Computed values

## NaZnSiO₃(OH) [P2₁2₁2₁, No. 19]
DFT (r2SCAN) results
powder d: 0.08 pm/V
largest d with pump and harmonic polarised alike: 0.10 pm/V
Miller ratio: 0.018 pm/V

## Ca₂InAlO₅ [Cmc2₁, No. 36]
DFT (r2SCAN) results
powder d: 0.69 pm/V
largest d with pump and harmonic polarised alike: 0.95 pm/V
Miller ratio: 0.039 pm/V

## Sr2CaP2 [Cmc21]
DFT (r2SCAN) results
powder d: 4.53 pm/V
largest d with pump and harmonic polarised alike: 6.45 pm/V
Miller ratio: 0.029 pm/V

## SrZn(AsO₄)(OH) [P2₁2₁2₁, No. 19]
DFT (r2SCAN) results
powder d: 0.15 pm/V
largest d with pump and harmonic polarised alike: 0.21 pm/V
Miller ratio: 0.015 pm/V

## TlSrVO₄ [P2₁2₁2₁, No. 19]
DFT (r2SCAN) results
powder d: 0.12 pm/V
largest d with pump and harmonic polarised alike: 0.16 pm/V
Miller ratio: 0.004 pm/V

## ZnIn₂Te₃Se [P1, No. 1]
DFT (r2SCAN) results
powder d: 70.4 pm/V
largest d with pump and harmonic polarised alike: 112 pm/V
Miller ratio: 0.177 pm/V

## AgCd₂AlTe₄ [I4̄2m, No. 121]
DFT (r2SCAN) results
powder d: 47.5 pm/V
largest d with pump and harmonic polarised alike: 64.9 pm/V
Miller ratio: 0.170 pm/V

## GeTe₂ [I4̄2d, No. 122]
DFT (r2SCAN) results
powder d: 235 pm/V
largest d with pump and harmonic polarised alike: 321 pm/V
Miller ratio: 0.242 pm/V

## CaSbF₅ [Cc, No. 9]
DFT (r2SCAN) results
powder d: 0.55 pm/V
largest d with pump and harmonic polarised alike: 0.77 pm/V
Miller ratio: 0.226 pm/V

## MoSe2 [P-6m2]
DFT (r2SCAN) results
powder d: 1.07 pm/V
largest d with pump and harmonic polarised alike: 1.55 pm/V
Miller ratio: 0.001 pm/V

## Cs4Sb2O5 [Cm]
DFT (r2SCAN) results
powder d: 1.05 pm/V
largest d with pump and harmonic polarised alike: 1.69 pm/V
Miller ratio: 0.096 pm/V

## CdZn4Se5 [I-4m2]
DFT (r2SCAN) results
powder d: 21.8 pm/V
largest d with pump and harmonic polarised alike: 29.8 pm/V
Miller ratio: 0.133 pm/V

## CaYAlO₄ [I4mm, No. 107]
DFT (r2SCAN) results
powder d: 1.45 pm/V
largest d with pump and harmonic polarised alike: 2.60 pm/V
Miller ratio: 0.065 pm/V